Within r2SCAN meta-GGA, a (0 0 1)-oriented surface of monoclinic cesium hydrogen sulfate (outermost layer H, subsurface O) is found to have a computed surface electronic gap of 6.28 eV.
Within r2SCAN+U, a (1 0 0)-oriented surface of MoGaO4 [No. 109] (outermost layer O, subsurface GaMoO2) is found to have a computed surface electronic gap of 1.50 eV.
The (010) surface of Sn(SCN)F [Pnma] (ending in Sn(SCN)F over Sn(SCN)F) was studied in r2SCAN+rVV10, where its computed surface electronic gap equals 2.96 eV.
A (1 0 0)-oriented surface of Bi3AsSe3 [No. 11] (outermost layer Se, subsurface Bi) was studied in r2SCAN+rVV10, where its computed surface electronic gap equals 0.57 eV.
Within r2SCAN+rVV10, a (1 1 -1)-oriented surface of C12H10MgO5S [No. 15] (outermost layer H (out of CH3), subsurface H, a half-occupied layer of H, C, O, CO, CH2 (out of CH3) and MgH3) is found to have a computed surface electronic gap of 3.28 eV.
Within r2SCAN meta-GGA, the (010) surface of CaMgGe2O6 [C2/c] (ending in MgO2 over CaO2) is found to have a computed surface electronic gap of 3.43 eV.
Within r2SCAN+rVV10, a (11-20)-oriented surface of CdMg4Te5 [No. 156] (outermost layer CdMg4Te5, subsurface CdMg4Te5) is found to have a computed surface electronic gap of 2.13 eV.
The (001) surface of Na2Ni(SeO4)2·2H2O [P-1] (ending in O2H over H) was studied in r2SCAN+U, where its computed surface electronic gap equals 4.10 eV.
Within r2SCAN+rVV10, a (11-20)-oriented surface of In4ZnP4S [No. 160] (outermost layer In4ZnP4S, subsurface In4ZnP4S) is found to have a computed surface electronic gap of 0.98 eV.